Calculated properties

orthorhombic Pr2O2Se [Amm2] by HSE06 hybrid DFT (remark: 4f levels left out) => calculated smallest direct gap 3.64 eV